First-principles data

HfTeS4 (space group C2/m) / HSE06+D3(BJ) / cell volume (12 atoms): 266.8 Å³ / volume per atom: 22.23 Å³
magnesium cobalt oxide MgCoO2 (space group Cm) / PET-OMat-S (machine-learned potential) / cell volume V (8 atoms): 98.00 Å³
Nb4W2Si3Ge (space group Amm2) / DFT-r2SCAN / volume of the unit cell: 309.9 Å³ / number of atoms in the cell: 20
Fe2O(PO4) (space group C2/c) / r2SCAN+U / cell volume V (Z = 4): 359.7 Å³
barium strontium calcium phosphide BaSrCa4P4 (space group C2/m) / DFT-PBEsol / cell volume (20 atoms): 575.8 Å³
In (space group I-43d) / DFT (LDA) / unit cell volume: 292.8 Å³ / number of atoms in the cell: 12
Ca-Ga compound Ca5Ga (space group P4/mmm) / MACE-MPA-0 (machine-learned potential) / unit cell volume (Z = 1): 216.5 Å³
hafnium tin sulfide HfSnS4 (space group P21/m) / rev-vdW-DF2 / unit-cell volume: 272.1 Å³ / number of formula units Z: 2 / volume per atom: 22.67 Å³